Simulation summary

BiScTe3 in R-3m was studied in r2SCAN+rVV10, where its cell volume (hexagonal axes, Z = 12) equals 1964 Å³.
wolframite-type InVO4 was studied in r2SCAN meta-GGA, where its unit-cell volume (Z = 2) equals 132.3 Å³.
Within PET-MAD-S 1.6 (machine-learned potential), In5PAs3Sb in R3m is found to have a cell volume (hexagonal axes) of 872.0 Å³ and a number of atoms in the cell of 30.
Ac2OsGa in Pmmn was studied in r2SCAN+rVV10, where its volume of the conventional unit cell (8 atoms) equals 226.2 Å³.
orthorhombic Ca2CdSnS4 in Pmm2 was studied in r2SCAN meta-GGA, where its unit-cell volume equals 183.4 Å³ and its number of formula units Z equals 1.
B1 CaTe was studied in SCAN, where its conventional cell volume (8 atoms) equals 258.5 Å³.
hexagonal CuS in P63mc was studied in GGA-PBEsol, where its cell volume (4 atoms) equals 67.86 Å³.
B2 CoAl in Pm-3m was studied in PET-OMat-S (machine-learned potential), where its volume of the unit cell (Z = 1) equals 23.18 Å³.
Within r2SCAN meta-GGA, tetragonal BaEu2PdO5 in P4/mbm is found to have a unit cell volume of 261.4 Å³, a number of formula units Z of 2 and a volume per atom of 14.52 Å³.
Within MACE-MPA-0 (machine-learned potential), monoclinic Pt2Cl5F3 in Cm is found to have a cell volume (Z = 2) of 393.6 Å³.
corundum-type V2O3 in R-3c was studied in r2SCANh, where its unit cell volume (hexagonal axes, 30 atoms) equals 300.9 Å³ and its volume per atom equals 10.03 Å³.
Within revPBE, LiIn in Fd-3m is found to have a unit cell volume (16 atoms) of 340.3 Å³.